Compound	Symmetry	Case	Functional	Result
Ir1 O1 Sb1 Y1	P4/nmm, No. 129	-	r²SCAN	field gradient Vzz (O) 0.07 ×10²¹ V/m²; field gradient's asymmetry (O) 0.00
BiSbNb2O8	Cm	1 + 1 superlattice	SevenNet-l3i5 (machine-learned potential)	highest zone-centre vibration of the computed cell 871.8 cm⁻¹
CuAu-ordered CuAlSe₂	-	-	HSE06+D3	lowest optical phonon at the zone centre (negative if imaginary) 63.54 cm⁻¹
Ag3 Al1 P2	Pm, No. 6	-	r2SCAN+rVV10	volume 18.5 Å³/atom
Cs2 O8 P2 V1	Pnma, No. 62	-	r2SCAN+U shifted to the HSE06 gap	onset of direct absorption at 1 per μm 4.52 eV; calculated onset above band gap 0.12 eV; onset of direct absorption at 10 per μm 6.86 eV; direct absorption at 589 nm 0.00 per μm; efficiency of an ideal solar cell 0.5 μm thick by direct absorption 0.0 %
Cd1 Mg3 O4	Pmmm, No. 47	-	r2SCAN+D3(BJ)	lowest optical phonon at the zone centre (negative if imaginary) 125.1 cm⁻¹; mean electronic relative permittivity 3.553; long-wavelength refractive index (mean over directions) 1.885
CaBiRuO6	P-31c	-	r²SCAN	mean spins with what they induce (Ru) 2.74 μB
Ba2 O6 Ru1 Sr1	I4/m, No. 87	absolute temperature 300 K	r²SCAN	frequency below which heat is carried (50%) 66 cm-1; frequency below which heat is carried (90%) 394 cm-1
BaMg2FeH8	P-3m1	(10-10) surface, ending in MgH2 over 2 H	r²SCAN	surface energy 0.51 J/m2
B4 Ba1 Se7	Pmn2₁, No. 31	-	r2SCAN shifted to the HSE06 gap	refractive index at 589 nm (along a) 2.75; refractive index at 589 nm (along b) 2.71; refractive index at 589 nm (along c) 2.78
Ag2 Cd1 Ge1 S4	I4̄2m, No. 121	uniaxial [100] strain of +2%	PET-OMat-S (machine-learned potential)	lowest optical phonon at the zone centre (negative if imaginary) 36.27 cm⁻¹
monoclinic RbTaO3	C2/m	-	r²SCAN	elastic constant (C44) 18.8 GPa; elastic constant (C55) 27.0 GPa; elastic constant (C66) 33.6 GPa; elastic constant (C15) 2.0 GPa; elastic constant (C25) -1.3 GPa; elastic constant (C35) -17.0 GPa
Ge1 Na1 O5 Pa1	C2/c, No. 15	-	HSE06	calculated least direct gap 5.34 eV; calculated band gap with spin-orbit coupling 5.04 eV; calculated least direct gap with spin-orbit coupling 5.04 eV
Cl6 Na1 Pu1 Y1	P3̄1c, No. 163	-	r2SCAN+U	magnetisation 0.27 T
C12H14BiBr5N2	P21	-	r2SCAN+rVV10 shifted to the HSE06 gap	refractive index at long wavelengths 1.99; electronic permittivity 3.96; refractive index at 589 nm 2.16; birefringence at long wavelengths 0.210; birefringence at 589 nm 0.328; onset of direct absorption at 1 per μm 2.52 eV
Bi₂Te₀.₃₃₃Se₂.₆₆₇	R3̄m, No. 166	random substitutional alloy	HSE06	calculated gap bowing 0.43 eV